Computed values

- Y2CdP2Br2 [R3m]: LDA volume of the conventional unit cell (hexagonal axes, 42 atoms) 1154 Å³
- Nb2O2(Se2O5)(SeO3)2 [Pc]: r2SCAN+rVV10 volume of the conventional unit cell 535.0 Å³, number of formula units Z 2
- Ca3Ag2Ga [P4/mmm]: LDA volume of the conventional unit cell 137.2 Å³, number of formula units Z 1
- Mg2ZnSnSe4 [Pmm2]: WC volume of the conventional unit cell 176.2 Å³, number of formula units Z 1
- Pb4SnS4Se [I4mm]: HSE volume of the conventional unit cell (Z = 2) 542.8 Å³, volume per atom 27.14 Å³
- MgZn3O4 [P63mc]: r²SCAN volume of the conventional unit cell (16 atoms) 189.3 Å³, volume per atom 11.83 Å³
- Ba6In4Pb [P4/mmm]: r²SCAN volume of the conventional unit cell 464.0 Å³, number of formula units Z 1, volume per atom 42.18 Å³
- NaCrSi2O6 [C2/c]: revPBE+D3 volume of the conventional unit cell (40 atoms) 422.4 Å³, volume per atom 10.56 Å³
- Ru2Ni2SiGe [P3m1]: GGA-PBE volume of the conventional unit cell 75.51 Å³, number of atoms in the cell 6
- La2Sb [I4/mmm]: r²SCAN volume of the conventional unit cell 396.4 Å³, number of formula units Z 4
- YOs2Si2 [I4/mmm]: GGA-PBE volume of the conventional unit cell 168.8 Å³, number of atoms in the cell 10
- Rb3Ca2HgF9 [P-3m1]: r²SCAN volume of the conventional unit cell (Z = 1) 269.5 Å³
- CuMg3SbF5 [P21]: r2SCAN+rVV10 volume of the conventional unit cell 1062 Å³, number of formula units Z 8, volume per atom 13.27 Å³
- BaPtCdGa2 [I-4m2]: vdW-DF2 (remark: doubtful: it relaxed to a cell whose proportions differ from the given one's by over 8%) volume of the conventional unit cell 266.3 Å³, number of atoms in the cell 10
- NiPd3Zn4As4 [P-43m]: GGA-PBEsol volume of the conventional unit cell (12 atoms) 197.9 Å³
- KTaO3 (potassium tantalate) [Pm-3m]: GGA-PBE volume of the conventional unit cell 64.15 Å³, number of formula units Z 1, volume per atom 12.83 Å³
- FeCoNi3 [Cmcm]: GGA-PBEsol volume of the conventional unit cell 211.0 Å³, number of atoms in the cell 20
- Rb2LiIrI6 [P-3m1]: PET-OMAD-S (machine-learned potential) volume of the conventional unit cell (10 atoms) 381.6 Å³
- palmierite-type strontium orthovanadate: GGA-PBEsol volume of the conventional unit cell (hexagonal axes) 541.0 Å³, number of atoms in the cell 39
- ZrTiSi4 [Amm2]: MACE-MPA-0 (machine-learned potential) volume of the conventional unit cell 186.3 Å³, number of formula units Z 2
- PrPt4Tl [I4/mmm]: r²SCAN volume of the conventional unit cell 494.6 Å³, number of atoms in the cell 24, volume per atom 20.61 Å³
- AgAsSnS4 [Imma]: r²SCAN volume of the conventional unit cell 620.6 Å³, number of atoms in the cell 28, volume per atom 22.16 Å³
- Pd4CuAg [C2/m]: r²SCAN volume of the conventional unit cell (12 atoms) 178.2 Å³, volume per atom 14.85 Å³
- Pb3SnTe4 [Pm-3m]: r2SCAN+rVV10 volume of the conventional unit cell (8 atoms) 268.9 Å³